Task: estimate the r2SCAN+rVV10, harmonic result for Bi4(P2Se6)3 (P-1).
Answer: phonon cut-off frequency from r2SCAN including dispersion interactions 484 1/cm, phonon entropy at 298 K calculated with r2SCAN 1070 J/(mol K) and wavenumber of the largest imaginary mode at the r²SCAN level (written as negative, 0 if absent) 0 1/cm

Task: estimate the r2SCAN+rVV10, harmonic result for dimorphite (As4S3).
Answer: phonon cut-off frequency from r2SCAN including dispersion interactions 375 1/cm, S_vib(298 K, r2SCAN+vdW) 245.0 J/(mol K) and ω of the most imaginary phonon mode (vdW-corrected r2SCAN, negative, 0 if absent) 0 1/cm

Q: What does r2SCAN+rVV10, harmonic give for KLi2BO3 (Pnma)?
A: The phonon cut-off frequency from r2SCAN including dispersion interactions is 1399 1/cm, the S_vib(298 K, r2SCAN+vdW) is 127.4 J/(mol K) and the ω of the most imaginary phonon mode (vdW-corrected r2SCAN, negative, 0 if absent) is 0 1/cm.

Q: What does r2SCAN+rVV10, harmonic give for Ba2La2Se5 (Cmce)?
A: The phonon cut-off frequency from r2SCAN including dispersion interactions is 212 1/cm, the phonon entropy at 298 K calculated with r2SCAN is 383.4 J/(mol K) and the wavenumber of the largest imaginary mode at the r²SCAN level (written as negative, 0 if absent) is 0 1/cm.

Task: estimate the r2SCAN+rVV10, harmonic result for SrPt5 (P6/mmm).
Answer: phonon cut-off frequency from r2SCAN including dispersion interactions 237 1/cm, S_vib(298 K, r2SCAN+vdW) 248.4 J/(mol K), ω of the most imaginary phonon mode (vdW-corrected r2SCAN, negative, 0 if absent) 0 1/cm, RMS displacement of Pt along one axis at 0 K (r2SCAN+rVV10) 0.02994 Å, mean force constant of Pt (r2SCAN) 195 N/m and one-dimensional root-mean-square displacement of platinum at 298 K from r2SCAN 0.072 Å

Task: estimate the r2SCAN+rVV10, harmonic result for ordered InAs0.875P0.125 (F-43m).
Answer: phonon cut-off frequency from r2SCAN including dispersion interactions 311 1/cm, S_vib(298 K, r2SCAN+vdW) 75.2 J/(mol K), ω of the most imaginary phonon mode (vdW-corrected r2SCAN, negative, 0 if absent) 0 1/cm, one-dimensional root-mean-square displacement of indium at 0 K from r2SCAN 0.0419 Å, mean force constant of In (r2SCAN) 132 N/m and RMS displacement of In along one axis at 298 K (r2SCAN+rVV10) 0.1129 Å

Task: estimate the r2SCAN+rVV10, harmonic result for SrPt2As2 (P21/c).
Answer: phonon cut-off frequency from r2SCAN including dispersion interactions 236 1/cm, S_vib(298 K, r2SCAN+vdW) 205.5 J/(mol K), ω of the most imaginary phonon mode (vdW-corrected r2SCAN, negative, 0 if absent) 0 1/cm, RMS displacement of Pt along one axis at 0 K (r2SCAN+rVV10) 0.03529 Å, mean force constant of Pt (r2SCAN) 106 N/m and one-dimensional root-mean-square displacement of platinum at 298 K from r2SCAN 0.097 Å